According to PET-OMat-S (machine-learned potential), Ba3F8O6PbW2 (P1) has a unit cell volume (20 atoms) of 329.6 Å³.
According to r2SCAN+D3(BJ), SeSn2Te5Zr (P3m1) has a unit cell volume (Z = 1) of 279.1 Å³.
According to DFT-r2SCAN, Ag8Al2Cd (C2/m) has a unit cell volume (22 atoms) of 375.5 Å³ and a volume per atom of 17.07 Å³.
According to r2SCAN+D3(BJ), Br4Nb2S3Se (Cm) has a unit cell volume of 491.4 Å³, a number of atoms in the cell of 20 and a volume per atom of 24.57 Å³.
According to DFT-r2SCAN, Al6CuFe2Pd3 (Immm) has a unit cell volume (24 atoms) of 321.6 Å³ and a volume per atom of 13.40 Å³.
At the PET-MAD-S 1.6 (machine-learned potential) level, Sn6Si3C (I-4m2) shows a unit cell volume of 520.5 Å³ and a number of formula units Z of 2.
At the r2SCAN+rVV10 level, alpha-Cl2Hg3S2 shows a unit cell volume of 714.8 Å³, a number of atoms in the cell of 28 and a volume per atom of 25.53 Å³.
According to DFT-PBEsol, rock-salt InSb has a unit cell volume (8 atoms) of 220.1 Å³ and a volume per atom of 27.51 Å³.
At the DFT (LDA) level, NbPtSe4 (P21/m) shows a unit cell volume (Z = 2) of 248.0 Å³ and a volume per atom of 20.66 Å³.
At the r2SCAN+rVV10 level, Br5CPr3 (P-1) shows a unit cell volume of 555.8 Å³ and a number of atoms in the cell of 18.
According to PBE+D3, LuAg2 (I4/mmm) has a unit cell volume (6 atoms) of 118.3 Å³ and a volume per atom of 19.72 Å³.
According to DFT-r2SCAN, Ba4Ga6O12Te (I-43m) has a unit cell volume (46 atoms) of 954.0 Å³.
At the DFT-r2SCAN level, H4InNa (Cmcm) shows a unit cell volume (24 atoms) of 358.6 Å³ and a volume per atom of 14.94 Å³.
According to DFT-HSE06, HfS4Sc2 (Cmmm) has a unit cell volume (14 atoms) of 273.0 Å³ and a volume per atom of 19.50 Å³.
According to PBE+D3(BJ), 1T-S2Ta (P-3m1) has a unit cell volume of 55.46 Å³ and a number of formula units Z of 1.
According to DFT (LDA), FeGaPt2 (P4/mmm) has a unit cell volume of 54.47 Å³ and a number of atoms in the cell of 4.